First-principles data

Crystal	Symmetry	Functional	Result
BaSrMn3As4	Imm2	DFT-r2SCAN	unit cell volume 846.7 Å³; number of formula units Z 4
Sc4N3	C2/m	DFT-r2SCAN	unit cell volume 185.4 Å³; number of formula units Z 2; volume per atom 13.24 Å³
TaIr3In2	P4/mmm	DFT-r2SCAN	volume of the conventional unit cell (6 atoms) 99.12 Å³
Zn$_3$O (zinc oxide)	P3m1	DFT-r2SCAN	unit cell volume 54.08 Å³; number of formula units Z 1
Ti-Mo-Cu compound TiMoCu$_2$	P4mm	DFT-PBEsol	volume of the unit cell (4 atoms) 54.67 Å³; volume per atom 13.67 Å³
tungsten	-	DFT-PBEsol	unit-cell volume 31.07 Å³; number of atoms in the cell 2
hcp Hf	P63/mmc	AM05	unit cell volume (2 atoms) 43.12 Å³; volume per atom 21.56 Å³
Ag$_2$CdSnTe$_4$ (silver cadmium tin telluride)	I$\bar{4}$2m	r2SCAN+rVV10	unit cell volume 532.6 Å³; number of atoms in the cell 16
potassium nitrite	P2$_1$/c	DFT-PBEsol	cell volume V 287.8 Å³; number of formula units Z 4
Rb$_2$PtAs$_2$ (rubidium platinum arsenide)	Cmcm	DFT-r2SCAN	unit cell volume 618.6 Å³; number of formula units Z 4
antimony telluride	R$\bar{3}$m	PBE+D3(BJ)	cell volume (hexagonal axes, Z = 3) 471.6 Å³
10H-silicon carbide	P3m1	PET-OMAD-S (machine-learned potential)	unit cell volume (Z = 10) 207.0 Å³
NaBiSe$_2$ (sodium bismuth selenide)	R$\bar{3}$m	PBE+D3(BJ)	conventional cell volume (hexagonal axes) 312.9 Å³; number of atoms in the cell 12
Ti$_2$Zr$_4$B$_3$C	C2	DFT-PBEsol	volume of the conventional unit cell (Z = 2) 299.8 Å³; volume per atom 14.99 Å³
yttrium oxide	Pbcn	DFT-PBE	unit cell volume (20 atoms) 286.1 Å³; volume per atom 14.31 Å³
Na2Li2PaS4	C2/m	DFT-r2SCAN	conventional cell volume (Z = 2) 392.6 Å³
Ba$_6$Ti$_5$S$_{15}$F	C222$_1$	DFT-r2SCAN	unit-cell volume (Z = 4) 2537 Å³
Al$_6$P$_5$Sb	P3m1	PET-OMat-S (machine-learned potential)	unit cell volume 266.3 Å³; number of atoms in the cell 12
Ta-Nb-W compound Ta$_3$Nb$_2$W	Imma	DFT-r2SCAN	volume of the unit cell (Z = 4) 422.4 Å³; volume per atom 17.60 Å³
MoVSe$_2$Te$_2$	P3m1	rVV10	unit-cell volume 142.9 Å³; number of formula units Z 1
BaMn$_2$Sb$_2$O$_8$	R$\bar{3}$	PBE+U	volume of the conventional unit cell (hexagonal axes, Z = 3) 607.2 Å³
HfTa4Si	P3m1	DFT-r2SCAN	cell volume V 105.7 Å³; number of atoms in the cell 6
ScBN$_2$	P$\bar{3}$m1	rev-vdW-DF2	cell volume (Z = 2) 79.10 Å³
CdAg$_4$As$_2$ (cadmium silver arsenide)	R$\bar{3}$m	DFT-PBEsol	volume of the unit cell (hexagonal axes) 378.3 Å³; number of atoms in the cell 21